Q: What does r2SCAN+U give for LiSrWF$_8$ (I$\bar{4}$)?
A: The mean Bader basin volume (Li) is 3.2 Å³, the mean Bader basin volume (Sr) is 16.7 Å³, the mean Bader basin volume (W) is 8.9 Å³ and the mean Bader basin volume (F) is 14.3 Å³.

Q: What does r²SCAN give for LiYMgMoO$_6$ (P2$_1$)?
A: The electronic permittivity is 4.28, the lowest optical vibration at Γ is 115 cm⁻¹ and the highest vibration at Γ, with the longitudinal shift is 881 cm⁻¹.